[PET-OMat-S (machine-learned potential)] Ga3PAs2 (space group Pmm2): volume of the unit cell (Z = 2) = 273.5 Å³
[r2SCAN] GaNbO4 (space group C2/m): volume of the unit cell = 298.6 Å³, number of formula units Z = 4, volume per atom = 12.44 Å³